crystal; space group; theory; Mn²⁺ luminescence energy from r2SCAN+U [eV]
BaSr2GaO4F; I4/mcm; r2SCAN+U, scaled to measurement; 2.02
BaCa2MgSi2O8; P-3; r2SCAN+U, scaled to measurement; 1.87